First-principles data

Q: What does r2SCAN meta-GGA give for nickel cobalt sulfide (Ni3CoS4) (space group P-43m)?
A: The volume is 16 Å³ per atom.

Q: What does r2SCAN+rVV10 give for AlAgTeSe (space group Cc)?
A: The volume is 27 Å³ per atom.